r²SCAN+rVV10 predicts that Ca<sub>3</sub>GaSb<sub>3</sub> (Cmce) has a unit cell volume of 1674 Å³ and a number of formula units Z of 8. PET-MAD-S 1.6 (machine-learned potential) predicts that LiMgPtSb (F-43m) has a unit cell volume of 271.2 Å³ and a number of atoms in the cell of 16. DFT (LDA) predicts that rock-salt potassium chloride (Fm-3m) has a unit cell volume of 225.5 Å³, a number of formula units Z of 4 and a volume per atom of 28.18 Å³. r²SCAN+D3(BJ)-ATM gives rock-salt sodium bromide (Fm-3m) a volume of the unit cell (8 atoms) of 205.7 Å³ and a volume per atom of 25.71 Å³. DFT (r2SCAN) gives LuRhBe (P6<sub>3</sub>/mmc) a cell volume of 99.12 Å³ and a number of formula units Z of 2. r²SCAN+rVV10 predicts that AgGe<sub>2</sub>SbTe<sub>4</sub> (Fmm2) has a volume of the conventional unit cell of 887.0 Å³, a number of atoms in the cell of 32 and a volume per atom of 27.72 Å³. PET-OMAD-S+D3(BJ) (machine-learned potential) predicts that Hg<sub>3</sub>Bi<sub>2</sub>S<sub>2</sub>Cl<sub>8</sub> (C2/m) has a volume of the unit cell (30 atoms) of 753.7 Å³. DFT (PBEsol) predicts that Hf<sub>2</sub>ZrSnO<sub>8</sub> (Pm) has a volume of the unit cell of 134.4 Å³, a number of formula units Z of 1 and a volume per atom of 11.20 Å³. DFT (r2SCAN) predicts that Sr<sub>3</sub>Zn<sub>8</sub>Ga<sub>3</sub> (C2/m) has a cell volume V of 558.6 Å³ and a number of formula units Z of 2. DFT (r2SCAN) gives TlNb(PO4)2 (C2/m) a cell volume V of 378.0 Å³ and a number of atoms in the cell of 24. DFT (r2SCAN) predicts that K<sub>2</sub>Na<sub>2</sub>Nd<sub>4</sub>Nb<sub>2</sub>O<sub>13</sub> (C2/c) has a unit-cell volume of 1419 Å³ and a number of atoms in the cell of 92. DFT (PBE) predicts that V<sub>2</sub>Ru<sub>21</sub>B<sub>6</sub> (Fm-3m) has a unit cell volume (Z = 4) of 1430 Å³ and a volume per atom of 12.33 Å³.